Calculated properties

Compound & Symmetry & Theory & Result \\
\hline
C$_{11}$H$_{20}$N$_2$O & No. 4 & r²SCAN+rVV10 & unit-cell volume (Z = 2) 511.4 Å³ \\
Na1 Nb1 S2 & No. 194 & r²SCAN+rVV10 & unit-cell volume 141.4 Å³; number of formula units Z 2 \\
Ba1 In1 Pt4 & No. 216 & HSE12s+SOC & unit-cell volume 466.9 Å³; number of atoms in the cell 24 \\
Cr1 Fe1 Ta2 & No. 123 & SevenNet-0 (machine-learned potential) & unit-cell volume 57.92 Å³; number of atoms in the cell 4 \\
In1 N2 Sc1 & No. 129 & DFT (PBEsol) & unit-cell volume 95.23 Å³; number of formula units Z 2 \\
Ba2GaSe4 & P21/c & rVV10 & unit-cell volume (56 atoms) 1760 Å³ \\
Mo1 Si1 U1 & No. 62 & r2SCAN meta-GGA & unit-cell volume (12 atoms) 210.2 Å³; volume per atom 17.52 Å³ \\
Br1 Nd1 O1 & No. 129 & r2SCAN meta-GGA & unit-cell volume (6 atoms) 129.4 Å³ \\